Computed values

Calculations on Ga$_{4}$In$_{2}$P$_{5}$As [Cm] with PET-OMAD-S+D3(BJ) (machine-learned potential) yield a lowest optical-branch frequency at the BZ center (negative for an imaginary mode) of 33.16 cm⁻¹.